First-principles data

We ran r2SCAN+rVV10 on RbAlS2 [C2/c] and found that its unit cell volume (Z = 4) is 440.6 Å³.
We ran r2SCAN on MgScCuSn [F$\bar{4}$3m] and found that its conventional cell volume (16 atoms) is 306.4 Å³.
We ran HSE06 on NASICON-type TlTi$_2$(PO$_4$)$_3$ and found that its conventional cell volume (hexagonal axes) is 1421 Å³, its number of formula units Z is 6 and its volume per atom is 13.16 Å³.
When CrRhP [Pnma] is calculated with r2SCAN, the cell volume V is 161.5 Å³ and the number of formula units Z is 4.
When cubic BaZrO$_3$ is calculated with SevenNet-l3i5 (machine-learned potential), the unit cell volume (5 atoms) is 77.06 Å³ and the volume per atom is 15.41 Å³.
We ran r2SCAN on Ti$_6$Ga$_2$C [Fm$\bar{3}$m] (remark: doubtful) and found that its unit-cell volume is 547.8 Å³ and its number of formula units Z is 4.
We ran PBEsol on AuRuNiSi3 [Pm] and found that its volume of the unit cell is 161.5 Å³ and its number of formula units Z is 2.
When PdSbO4 [Cmmm] is calculated with r2SCAN, the volume of the conventional unit cell is 139.1 Å³, the number of formula units Z is 2 and the volume per atom is 11.59 Å³.
We ran r2SCAN+D3(BJ) on ZrTaSnSe6 [P3m1] and found that its volume of the conventional unit cell (Z = 1) is 220.9 Å³.
When CsPbI$_3$ [Cmcm] is calculated with PET-OMat-S (machine-learned potential), the unit-cell volume is 976.9 Å³ and the number of formula units Z is 4.
When NbO$_2$ [I4$_1$/amd] is calculated with LDA, the conventional cell volume is 136.8 Å³, the number of atoms in the cell is 12 and the volume per atom is 11.40 Å³.
When CuPdO$_3$ [P$\bar{1}$] is calculated with r2SCAN, the volume of the unit cell is 104.9 Å³, the number of atoms in the cell is 10 and the volume per atom is 10.49 Å³.
When Sc$_{24}$GeTe$_{11}$S$_{24}$ [Pmmm] is calculated with HSEsol, the unit cell volume is 1455 Å³ and the number of atoms in the cell is 60.
We ran PET-OMat-S (machine-learned potential) on Ni$_2$MnGa [Fm$\bar{3}$m] and found that its unit-cell volume (Z = 4) is 193.9 Å³.
We ran rVV10 on SnTaS3Se [P3m1] and found that its unit cell volume (Z = 1) is 135.7 Å³.
When Li$_2$LaNpF$_8$ [I$\bar{4}$] is calculated with r2SCAN, the unit-cell volume is 325.2 Å³ and the number of atoms in the cell is 24.